First-principles data

| crystal | space group | system | theory | remark | result |
|---|---|---|---|---|---|
| Ir5Al3 | Cmmm | on the lattice of Pt5Al3 | MN12-SX | - | density of states within about 0.2 eV of the Fermi level 0.500 states/eV per atom |
| Fe4Ni5 | I4/mmm, No. 139 | - | r2SCAN+rVV10 | - | density of states within about 0.2 eV of the Fermi level 0.864 states/eV per atom; spin polarisation near the Fermi level -68.62 %; largest spin moment on one atom 3.035 μB |
| Sc2AsSb | R-3m | (11-20) surface, 7.9 Å film | r2SCAN meta-GGA | - | density of states within about 0.2 eV of the Fermi level 0.146 states/eV per atom |
| Ba2ScBiN6 | P4/mmm, No. 123 | +2.4% uniaxial strain along [110] | MGGAC | - | density of states within about 0.2 eV of the Fermi level 1.052 states/eV per atom |
| CoIn4 | Im-3m | - | r2SCAN meta-GGA | - | density of states within about 0.2 eV of the Fermi level 0.488 states/eV per atom; spin polarisation near the Fermi level -5.14 %; largest spin moment on one atom 1.315 μB |
| CoSbS | Pmn21 | on the lattice of CoAsS | DFT-LDA | - | density of states within about 0.2 eV of the Fermi level 0.133 states/eV per atom |
| ZrAuAl2 | P4/mmm, No. 123 | - | DFT-LDA | - | density of states within about 0.2 eV of the Fermi level 0.391 states/eV per atom; mean Fermi velocity 6.124 10⁵ m/s |
| WMn2Ni | P4/mmm, No. 123 | - | DFT-LDA | - | density of states within about 0.2 eV of the Fermi level 1.087 states/eV per atom; mean Fermi velocity 2.977 10⁵ m/s; spin polarisation near the Fermi level 5.39 %; largest spin moment on one atom 0.392 μB |
| CoNi3Ge2 | P4mm, No. 99 | +2.4% biaxial strain in the (001) plane | r2SCAN-L | - | density of states within about 0.2 eV of the Fermi level 0.765 states/eV per atom; energy relative to the unstrained cell 9.740 meV/atom; mean in-plane stress, positive in tension 5.335 GPa |
| FeCo5Li2 | I4/mmm, No. 139 | -2.4% uniaxial strain along [100] | MS0 | - | density of states within about 0.2 eV of the Fermi level 0.656 states/eV per atom; spin polarisation near the Fermi level -57.67 %; largest spin moment on one atom 2.601 μB |
| Sc2SbSe | P4/mmm, No. 123 | - | TPSS | - | density of states within about 0.2 eV of the Fermi level 0.463 states/eV per atom; mean Fermi velocity 5.443 10⁵ m/s |
| FePdNi | I4mm, No. 107 | (100) surface plane, 6.5 Å film | r2SCAN meta-GGA | - | density of states within about 0.2 eV of the Fermi level 0.790 states/eV per atom; spin polarisation near the Fermi level -63.06 %; largest spin moment on one atom 3.229 μB |
| BaSrCu2Si2 | P-3m1 | - | PBEsol+D3 | - | density of states within about 0.2 eV of the Fermi level 0.667 states/eV per atom |
| epsilon-Cu3Sn | Pmmn | +1.6% biaxial strain in the (001) plane | r2SCAN-L | - | density of states within about 0.2 eV of the Fermi level 0.257 states/eV per atom |
| MnP-type NiSi | Pnma, No. 62 | -1% uniaxial strain along [001] | HSE06 hybrid DFT | - | density of states within about 0.2 eV of the Fermi level 0.183 states/eV per atom |
| Au3AsTe4 | I-42m, No. 121 | +2.25% biaxial strain in the (001) plane, other dimensions held | r2SCAN meta-GGA | - | density of states within about 0.2 eV of the Fermi level 0.468 states/eV per atom; energy relative to the unstrained cell 11.30 meV/atom; mean in-plane stress, positive in tension 2.441 GPa |
| PtAuPb2 | Pmma, No. 51 | - | DFT (PBEsol) | doubtful: it relaxed to a cell whose proportions differ from the given one's by over 8% | density of states within about 0.2 eV of the Fermi level 0.445 states/eV per atom; energy relative to the P-3m1 structure 33.81 meV/atom |
| V4CrMn | P4/mmm, No. 123 | (110) surface plane, 4.1 Å film | DFT-LDA | - | density of states within about 0.2 eV of the Fermi level 1.714 states/eV per atom |
| CrSbBi | C2/m, No. 12 | - | TM | - | density of states within about 0.2 eV of the Fermi level 0.654 states/eV per atom |
| antiperovskite La3InN | Pm-3m, No. 221 | +4.5% biaxial strain in the (001) plane | WC+SOC | - | density of states within about 0.2 eV of the Fermi level 0.568 states/eV per atom |
| ZrTi4Ir | C2/m, No. 12 | +2.25% biaxial strain in the (001) plane, other dimensions held | BEEF-vdW | - | density of states within about 0.2 eV of the Fermi level 1.229 states/eV per atom; energy relative to the unstrained cell 14.10 meV/atom; mean in-plane stress, positive in tension 6.104 GPa |
| TaSe2 | R-3m, No. 166 | - | HSE06+D3(BJ) | - | density of states within about 0.2 eV of the Fermi level 0.452 states/eV per atom; mean Fermi velocity 5.966 10⁵ m/s |
| CoPtNi5 | R3m | - | DFT (PBEsol) | - | density of states within about 0.2 eV of the Fermi level 1.443 states/eV per atom; spin polarisation near the Fermi level -75.14 %; largest spin moment on one atom 1.739 μB |
| LaPd2Ga | R-3m | (11-20) surface, 4.4 Å film | HSE06 hybrid DFT | - | density of states within about 0.2 eV of the Fermi level 0.308 states/eV per atom |
| TaSeTe | P3m1, No. 156 | - | r2SCAN+SOC | - | density of states within about 0.2 eV of the Fermi level 0.610 states/eV per atom; mean Fermi velocity 4.613 10⁵ m/s |
| CoPt3Ni2Ta3 | Imm2 | - | DFT (PBEsol) | doubtful: the cell isn't fully relaxed | density of states within about 0.2 eV of the Fermi level 1.157 states/eV per atom; largest spin moment on one atom 0.000 μB |
| α-Sr2VO4 | I4/mmm, No. 139 | +2.4% biaxial strain in the (100) plane | r2SCAN+D3(BJ)-ATM | - | density of states within about 0.2 eV of the Fermi level 0.275 states/eV per atom; spin polarisation near the Fermi level 98.35 %; largest spin moment on one atom 0.855 μB; energy relative to the unstrained cell 12.72 meV/atom; mean in-plane stress, positive in tension 6.248 GPa |
| V2IrNi2Si4 | P3m1 | -2% uniaxial strain along [0001] | DFT (PBEsol) | - | density of states within about 0.2 eV of the Fermi level 0.562 states/eV per atom; spin polarisation near the Fermi level 30.29 %; largest spin moment on one atom 0.637 μB; energy relative to the unstrained cell 3.722 meV/atom; uniaxial stress, positive in tension -4.015 GPa |
| Ni2In-type Mg2Si | - | - | DFT-LDA | - | density of states within about 0.2 eV of the Fermi level 0.398 states/eV per atom |
| ZrTiMn4 | - | thin (10-10)-oriented layer, about 12 Å thick, with Fe for the outermost Mn | r2SCAN meta-GGA | doubtful | density of states within about 0.2 eV of the Fermi level 0.990 states/eV per atom; spin polarisation near the Fermi level -6.86 %; largest spin moment on one atom 2.980 μB |
| Au2CdSnTe4 | I-42m | - | DFT (PBEsol) | - | density of states within about 0.2 eV of the Fermi level 0.141 states/eV per atom; shear modulus (Hill average) 14.02 GPa; Young's modulus (Hill average) 38.48 GPa; elastic constant C11 61.47 GPa; elastic constant C12 44.97 GPa; elastic constant C13 44.85 GPa |
| ScAg8Zn2 | C2/m, No. 12 | (110) surface plane, 11.9 Å film | HSE06 hybrid DFT | - | density of states within about 0.2 eV of the Fermi level 0.334 states/eV per atom |